Computed values

Task: estimate the r2SCAN result for HfZr2Co2Pd2As4 (space group Pm).
Answer: Hf 5d partial density of states at the Fermi level per eV per Hf atom 0.29, Zr 4d partial density of states at the Fermi level per eV per Zr atom 0.46, Co 3d partial density of states at the Fermi level per eV per Co atom 0.69, Pd 4d partial density of states at the Fermi level per eV per Pd atom 0.13, As 4s partial density of states at the Fermi level per eV per As atom 0.007 and As 4p partial density of states at the Fermi level per eV per As atom 0.13